Computed values

PET-MAD-S 1.6+D3(BJ) (machine-learned potential) predicts that wurtzite HgTe [P63mc] has a unit-cell volume (4 atoms) of 139.7 Å³. PET-OMat-S (machine-learned potential) predicts that fluorite hafnia has a unit-cell volume (12 atoms) of 130.4 Å³.